First-principles data

Task: estimate the r²SCAN result for RuPtO$_{4}$ (Cmmm) (+1.2% isotropic strain within the (001) plane).
Answer: longest distance from Ru to its first shell of neighbours 1.982 Å and strain normal to the (001) plane -0.816 %